CsKIn2O2 (Cm) was studied in DFT-r2SCAN, where its unit cell volume (12 atoms) equals 311.3 Å³.
IrNi2Ru3 (P3m1, No. 156) was studied in BEEF-vdW, where its unit cell volume equals 79.58 Å³ and its number of formula units Z equals 1.
Ho4Os7Si6 (Im-3m) was studied in DFT-r2SCAN, where its unit cell volume equals 551.5 Å³ and its number of atoms in the cell equals 34.
Within PBEsol+U, LuNaTe2 (R-3m, No. 166) is found to have a unit cell volume (hexagonal axes, 12 atoms) of 356.9 Å³ and a volume per atom of 29.74 Å³.
Sc2BiSbO8 (Immm) was studied in MACE-MPA-0 (machine-learned potential), where its unit cell volume equals 307.9 Å³ and its number of atoms in the cell equals 24.
Within r²SCAN+U, BiK2O6Pu (Fm-3m, No. 225) is found to have a unit cell volume (40 atoms) of 636.4 Å³.
Ga4InN5 (Imm2, No. 44) was studied in DFT-r2SCAN, where its unit cell volume equals 242.5 Å³ and its number of formula units Z equals 2.
Within DFT-r2SCAN, AlGa2Zr (I-4m2, No. 119) is found to have a unit cell volume (8 atoms) of 138.1 Å³.
Al3Ge2Hf3Pt (P-62m, No. 189) was studied in DFT-r2SCAN, where its unit cell volume (Z = 1) equals 154.6 Å³.
Within DFT-r2SCAN, H13Li5Ni2 (P3m1, No. 156) is found to have a unit cell volume (20 atoms) of 154.4 Å³ and a volume per atom of 7.720 Å³.
TiCoSn (F-43m) was studied in AM05, where its unit cell volume equals 202.1 Å³ and its number of formula units Z equals 4.
Within MEAM (force field), Cr3Fe5 (Cmmm, No. 65) is found to have a unit cell volume (16 atoms) of 190.0 Å³ and a volume per atom of 11.87 Å³.